Calculated properties

Task: estimate the DFT (LDA) result for calcium hexafluorotitanate (CaTiF6) (space group R-3, rhombohedral) (remark: doubtful: it relaxed to a cell whose proportions differ from the given one's by over 8%).
Answer: unit cell volume (hexagonal axes) 325.3 Å³ and number of atoms in the cell 24